DFT results

r²SCAN run on monoclinic Ca₂RuNbO₆ in P2₁/m, No. 11 finished: magnetisation = 0.099 T, spin polarisation at Fermi level = -100 %
r2SCAN+rVV10 run on 2H-WTe₂, free-standing 2D crystal, 1-layer finished: cleavage energy = 0.36 J/m2